First-principles data

compound  space group  case  method  frequency below which heat is carried in 100 nm grains (50%) [cm-1]  frequency below which heat is carried in 100 nm grains (90%) [cm-1]
Cu₃NbTe₂Se₂  No. 35  for T = 600 K  r²SCAN+rVV10  42  75
Ca₂RhTiO₆  No. 14  for T = 300 K  DFT-r2SCAN  99  218
NaBa3RuO6  R-3c  at 600 K  DFT-r2SCAN  56  169
CaBi₂O₆  No. 136  for T = 300 K  DFT-r2SCAN  72  192